Calculated properties

At the r²SCAN level, PuRuAsH2 (Cmcm) shows an average Bader volume of Pu of 18.5 Å^3, an average Bader volume of Ru of 15.4 Å^3, an average Bader volume of As of 18.7 Å^3 and an average Bader volume of H of 4.8 Å^3. At the r²SCAN level, Bi3B6O14 (P1) shows an average Bader volume of Bi of 17.8 Å^3, an average Bader volume of B of 1.2 Å^3 and an average Bader volume of O of 13.1 Å^3. According to r²SCAN, Rb2KAsF6 (Fm-3m) has an average Bader volume of Rb of 28.2 Å^3, an average Bader volume of K of 17.4 Å^3, an average Bader volume of As of 10.6 Å^3 and an average Bader volume of F of 17.2 Å^3. According to r²SCAN, TaMnRhGa (F-43m, #216) has an average Bader volume of Ta of 13.2 Å^3, an average Bader volume of Mn of 12.4 Å^3, an average Bader volume of Rh of 17.6 Å^3 and an average Bader volume of Ga of 12.3 Å^3. According to r2SCAN+rVV10, Ca3Bi4 (Cmcm, #63) has an average Bader volume of Ca of 15.9 Å^3 and an average Bader volume of Bi of 43.9 Å^3. At the r²SCAN level, YMn6Sn4Ge2 (P6/mmm) shows an average Bader volume of Y of 15.4 Å^3, an average Bader volume of Mn of 13.7 Å^3, an average Bader volume of Sn of 23.4 Å^3 and an average Bader volume of Ge of 20.8 Å^3. According to r²SCAN, SrLa2MgCo (P4/mmm, #123) has an average Bader volume of Sr of 27.6 Å^3, an average Bader volume of La of 34.3 Å^3, an average Bader volume of Mg of 20.6 Å^3 and an average Bader volume of Co of 39.5 Å^3. According to r2SCAN+rVV10, C16H30Cl4N4O2U (P-1, #2) has an average Bader volume of N of 11.3 Å^3, an average Bader volume of H of 6.4 Å^3, an average Bader volume of U of 16.0 Å^3, an average Bader volume of C of 9.5 Å^3, an average Bader volume of O of 16.9 Å^3 and an average Bader volume of Cl of 32.6 Å^3.